DFT results

* AlCrTa in Imma: DFT-r2SCAN unit-cell volume (12 atoms) 180.7 Å³, volume per atom 15.06 Å³
* AlCo₄Fe₄MnTi₃Si₃ in Fm3̄m: DFT-r2SCAN unit-cell volume 1463 Å³, number of formula units Z 8, volume per atom 11.43 Å³